{"formula": "zircon-type ScVO4", "sg": "I41/amd", "case": "interstitial Sc", "xc": "r2SCAN with HSE06 band edges", "remark": "further charges may be stable", "zero-phonon transition energy for hole capture by the q = +2 defect [eV]": 2.76, "reorganisation energy λ for hole capture by a centre of charge +2 [eV]": 0.58, "average phonon energy ⟨ħω⟩ for hole trapping at a defect of charge +2 [meV]": 82, "lower limit on the Huang–Rhys factor for hole capture by a center of charge +2": 7.0, "PL band maximum ħω_max for radiative capture of a VBM hole in charge state +2 [eV]": 2.19}